Calculated properties

Within HSE, Na2SrGdF8 (I-4m2) is found to have a calculated energy gap for one spin direction of 9.48 eV.
CsPt(PO4)2 (R-3) was studied in HSE, where its calculated energy gap for one spin direction equals 4.11 eV.
Within HSE, Li2MnScSe4 (P2/m) is found to have a calculated energy gap for one spin direction of 2.20 eV.
Within HSE, Li4CrU3S8 (C2/m) is found to have a calculated energy gap for one spin direction of 3.42 eV.
Within HSE, BaSrMgNbO6 (F-43m) is found to have a calculated energy gap for one spin direction of 5.49 eV.
Within HSE, Ag3MnF8 (R-3) is found to have a calculated energy gap for one spin direction of 3.69 eV.
Within HSE, Cs3RbSc2Br9 (P-3m1) is found to have a calculated energy gap for one spin direction of 4.93 eV.
Sr6Mn3FeO14 (Amm2) was studied in HSE, where its calculated energy gap for one spin direction equals 1.93 eV.
Within HSE, Na6HgF12 (R-3) is found to have a calculated energy gap for one spin direction of 7.24 eV.
lanthanum manganite (LaMnO3) (C2/c) was studied in HSE, where its calculated energy gap for one spin direction equals 5.07 eV.
Sr2NiTaO6 (Fm-3m) was studied in HSE, where its calculated energy gap for one spin direction equals 4.48 eV.
Pu2Br4F (R-3m) was studied in HSE, where its calculated energy gap for one spin direction equals 5.80 eV.
Within HSE, SrAg3Co4O12 (Im-3) is found to have a calculated energy gap for one spin direction of 2.68 eV.
Ni2CrSnO6 (R3) was studied in HSE, where its calculated energy gap for one spin direction equals 5.28 eV.
Mn3PaO8 (C2/m) was studied in HSE, where its calculated energy gap for one spin direction equals 4.13 eV.
Within HSE, RbCm2F8 (C2/m) is found to have a calculated energy gap for one spin direction of 7.86 eV.
Within HSE, K3CeU3Se8 (R-3m) is found to have a calculated energy gap for one spin direction of 3.17 eV.
CrCoSi2 (P21) was studied in HSE, where its calculated energy gap for one spin direction equals 1.59 eV.
Cs2RbCu2Br6 (C2/m) was studied in HSE, where its calculated energy gap for one spin direction equals 4.50 eV.
Within HSE, Ce2HfVN5 (Cmc21) is found to have a calculated energy gap for one spin direction of 1.29 eV.
Within HSE, BiCu3Ni4O12 (Im-3) is found to have a calculated energy gap for one spin direction of 2.37 eV.
Within HSE, FrN4 (P6/mmm) is found to have a calculated energy gap for one spin direction of 7.92 eV.
Li8ScO6 (R-3) was studied in HSE, where its calculated energy gap for one spin direction equals 7.42 eV.
Within HSE, Y15HfO24 (C2) is found to have a calculated energy gap for one spin direction of 5.63 eV.